Computed values

When In4AlAs2Sb3 (space group Imm2) is calculated with PET-OMAD-S (machine-learned potential), the unit cell volume is 615.2 Å³ and the number of formula units Z is 2.